Simulation summary

crystal, space group, functional, highest infrared-active longitudinal optical mode frequency [1/cm]
O3SnZr, #148, r²SCAN and r²SCAN+rVV10, 677
Ga2InMoO6, #15, r²SCAN+U and HSE06, 757
Ba2BiCa2SSb, #107, r²SCAN and r²SCAN+rVV10, 398
layered perovskite strontium pyroniobate, #36, r2SCAN meta-GGA, 867